Calculated properties

At the r2SCAN+rVV10 level, KAgCd<sub>2</sub>Br<sub>6</sub> [C2/c] shows a distance between the nearest silver and bromine atoms of 2.59 Å, a distance between the nearest cadmium and bromine atoms of 2.59 Å and a distance between the nearest potassium and bromine atoms of 3.16 Å. At the r2SCAN level, BaSr<sub>2</sub>CuF<sub>8</sub> [P-1] shows a distance between the nearest copper and fluorine atoms of 1.89 Å, a distance between the nearest strontium and fluorine atoms of 2.39 Å and a distance between the nearest barium and fluorine atoms of 2.55 Å. According to r2SCAN, Ce3Co11B4 [P6/mmm] has a distance between the nearest cobalt and boron atoms of 2.03 Å, a d<sub>NN</sub>(Co–Co) of 2.44 Å and a distance between the nearest cerium and cobalt atoms of 2.86 Å. At the r2SCAN level, La2MgPd4Sn3 [P-4m2] shows a distance between the nearest palladium and tin atoms of 2.61 Å, a distance between the nearest magnesium and palladium atoms of 2.67 Å and a distance between the nearest lanthanum and palladium atoms of 3.43 Å. At the r2SCAN level, Y<sub>5</sub>NiGa<sub>2</sub> [Pbam] shows a distance between the nearest yttrium and nickel atoms of 2.75 Å and a distance between the nearest yttrium and gallium atoms of 3.06 Å. At the r2SCAN+rVV10 level, SiOF<sub>2</sub> [P2<sub>1</sub>] shows a distance between the nearest silicon and fluorine atoms of 1.57 Å and a distance between the nearest silicon and oxygen atoms of 1.60 Å. At the r2SCAN+rVV10 level, KTlRuCl<sub>6</sub> [C2] shows a distance between the nearest ruthenium and chlorine atoms of 2.33 Å, a distance between the nearest thallium and chlorine atoms of 3.00 Å and a distance between the nearest potassium and chlorine atoms of 3.07 Å. According to r2SCAN+U, ZnNiPdO<sub>4</sub> [Imma] has a distance between the nearest zinc and oxygen atoms of 1.93 Å, a distance between the nearest palladium and oxygen atoms of 2.00 Å and a distance between the nearest nickel and oxygen atoms of 2.03 Å.